First-principles data

At the SevenNet-l3i5 (machine-learned potential) level, TiZr2TaN4 (space group Pmm2) shows a unit cell volume of 89.03 Å³ and a number of atoms in the cell of 8.

At the DFT (PBEsol) level, Pt5Mn (space group Cmmm) shows a unit cell volume (12 atoms) of 176.3 Å³.

According to MACE-MPA-0 (machine-learned potential), RuHfK2O6 (space group Fm-3m) has a unit cell volume (40 atoms) of 524.4 Å³ and a volume per atom of 13.11 Å³.

At the MACE-MPA-0+D3(BJ) (machine-learned potential) level, ordered Sn0.5Ge0.5O2 (space group I-4) shows a unit cell volume of 228.6 Å³ and a number of atoms in the cell of 12.

According to DFT (PBE), Sc2GaH9 (space group P-3m1) has a unit cell volume of 158.6 Å³ and a number of atoms in the cell of 12.

According to PET-OMat-S+D3(BJ) (machine-learned potential), GaInSb2 (space group P3m1) has a unit cell volume of 127.8 Å³, a number of formula units Z of 1 and a volume per atom of 31.96 Å³.

According to hybrid DFT (HSE06), silver antimonate (space group R-3c) has a unit cell volume (hexagonal axes, Z = 6) of 354.9 Å³.

According to DFT (r2SCAN), WPo3O9 (space group R-3) has a unit cell volume (hexagonal axes) of 1093 Å³ and a number of atoms in the cell of 78.

According to r2SCAN+U, WK2Br6 (space group P21/c) has a unit cell volume (Z = 2) of 592.2 Å³.

At the PBE+D4 level, bcc barium shows a unit cell volume of 125.5 Å³, a number of atoms in the cell of 2 and a volume per atom of 62.73 Å³.

According to r2SCAN+U, cubic scandia has a unit cell volume of 951.2 Å³, a number of atoms in the cell of 80 and a volume per atom of 11.89 Å³.

According to DFT (LDA), CsK2CdF5 (space group Immm) has a unit cell volume (18 atoms) of 316.5 Å³.

At the DFT (r2SCAN) level, VTiS3 (space group P21/m) shows a unit cell volume of 166.0 Å³ and a number of atoms in the cell of 10.

According to DFT (r2SCAN), UBN (space group Cmcm) has a unit cell volume (Z = 4) of 142.9 Å³.

At the DFT (PBEsol) level, Zn6S5Se (space group P31m) shows a unit cell volume of 236.7 Å³ and a number of atoms in the cell of 12.

According to optPBE-vdW, AlIrNbLi (space group F-43m) has a unit cell volume (16 atoms) of 235.9 Å³.